First-principles data

DD-PBE0 run on MgSnP2O8 in C2/m finished: theoretical electronic band gap = 6.7 eV
r²SCAN run on SrLa2TeO7 in P21/c finished: rate of change of the band gap with pressure = 20.3 meV/GPa, theoretical slope of E_g versus the natural logarithm of volume = -2.03 eV, theoretical direct band gap deformation potential ∂E_g,dir/∂ln V = -2.01 eV, bulk modulus = 99.9 GPa
r²SCAN run on Na2PbNpO6 in P21/c finished: volume = 13 Å³ per atom
r²SCAN run on CaAl2GeO6 in C2/c finished: electron effective mass m_e* at 5° from the (001) normal = 0.45 m0, effective mass of electrons along the crystallographic b axis = 0.49 m0, m_e* at 5° from a = 0.50 m0
r2SCAN with spin–orbit coupling run on orthorhombic potassium thioantimonate finished: VB spin splitting = 0.00 meV, linear-in-k valence-band spin-splitting parameter = 0.06 eV Å, spin-splitting energy ΔE (CB) = 0.00 meV
SCAN run on ordered Ga0.875Al0.125P0.75As0.25 in Cmm2, substitutional B on the Ga site (B_Ga) (site 5 of 5), 14.3% B substitution finished: theoretical max. energy gap near E_F = 1.258 eV, theoretical HOMO-LUMO energy gap ΔE_HL = 1.258 eV
r²SCAN run on Cu3Ge2Sb in P63/mmc finished: ΔE_f = 0.1 eV/atom
r2SCAN+rVV10 run on GdErH2I4 in P-6m2 (remark: 4f levels left out) finished: E_hull = 1 meV per atom, crystal density = 6.55 g/cc, total magnetic moment without the Er 4f contribution = 0.00 μB per formula unit